Calculated properties

IrI2F2 (Cmmm) by r²SCAN => minimum plasma energy over polarizations 1.82 eV, solar absorptance of a flat surface 63 %, plasmonic FOM (−Re ε/Im ε) at 633 nm 0.00, reflectance R at λ = 633 nm 31 %, daylight transmittance at a film thickness of 10 nm 66 %
CaY2C6 (C2/m), wavelength: 532, thickness: 10 by PBEsol => minimum plasma energy over polarizations 3.54 eV, transparency bandwidth above the lowest plasmon energy 0.59 eV, reflectance R at λ = 532 nm 47 %, plasmonic FOM (−Re ε/Im ε) at 532 nm 1.81, L* colour parameter 81, color coordinate a* 7
KScCl3 (P63/mmc) by r2SCAN+rVV10 => minimum plasma energy over polarizations 0.73 eV, solar absorptance of a flat surface 77 %, plasmonic FOM (−Re ε/Im ε) at 633 nm 0.00, reflectance R at λ = 633 nm 20 %
PbIn2Zr2S4 (P-3m1), wavelength: 633, thickness: 10 by PBEsol => minimum plasma energy over polarizations 3.59 eV, middle principal plasma frequency normalised by the highest 1, reflectance R at λ = 633 nm 44 %, plasmonic FOM (−Re ε/Im ε) at 633 nm 0.00, L* colour parameter 77, color coordinate a* -7
Li4Au2InSn (R3m) by r²SCAN => minimum plasma energy over polarizations 6.16 eV, solar absorptance of a flat surface 24 %, plasmonic FOM (−Re ε/Im ε) at 633 nm 3.59, reflectance R at λ = 633 nm 86 %, daylight transmittance at a film thickness of 10 nm 69 %, ΔR between polarizations at 633 nm 2 points
Sr2Bi2IBr (P4/nmm) by r²SCAN => minimum plasma energy over polarizations 0.31 eV, solar absorptance of a flat surface 40 %, plasmonic FOM (−Re ε/Im ε) at 633 nm 1.05, reflectance R at λ = 633 nm 69 %, daylight transmittance at a film thickness of 10 nm 86 %
Ca2N (R-3m), wavelength: 1550, thickness: 10 by PBEsol => minimum plasma energy over polarizations 0.95 eV, middle principal plasma frequency normalised by the highest 1, transparency bandwidth above the lowest plasmon energy 0.30 eV, reflectance R at λ = 1550 nm 66 %, plasmonic FOM (−Re ε/Im ε) at 1550 nm 3.43, L* colour parameter 56
Tl2Te2Br (I4/mmm) by r2SCAN+rVV10 => minimum plasma energy over polarizations 0.15 eV, solar absorptance of a flat surface 41 %, plasmonic FOM (−Re ε/Im ε) at 633 nm 0.61, reflectance R at λ = 633 nm 67 %, ΔR between polarizations at 633 nm 59 points
AuSb8 (P-3m1), wavelength: 633, thickness: 10 by PBEsol => minimum plasma energy over polarizations 3.56 eV, middle principal plasma frequency normalised by the highest 1, reflectance R at λ = 633 nm 83 %, plasmonic FOM (−Re ε/Im ε) at 633 nm 1.30, L* colour parameter 93, color coordinate a* 0.00
BaPtAs (P63/mmc) by r²SCAN => minimum plasma energy over polarizations 1.15 eV, solar absorptance of a flat surface 51 %, plasmonic FOM (−Re ε/Im ε) at 633 nm 0.52, reflectance R at λ = 633 nm 56 %, daylight transmittance at a film thickness of 10 nm 58 %
Mg2HgGa (Fm-3m), wavelength: 800, thickness: 10 by PBEsol => minimum plasma energy over polarizations 9.92 eV, reflectance R at λ = 800 nm 96 %, plasmonic FOM (−Re ε/Im ε) at 800 nm 7.63, L* colour parameter 90, color coordinate a* 16, CIELAB b* 10
Cu3ZnS8 (R-3) by r²SCAN => minimum plasma energy over polarizations 3.32 eV, solar absorptance of a flat surface 61 %, plasmonic FOM (−Re ε/Im ε) at 633 nm 0.00, reflectance R at λ = 633 nm 9 %, daylight transmittance at a film thickness of 10 nm 82 %, ΔR between polarizations at 633 nm 3 points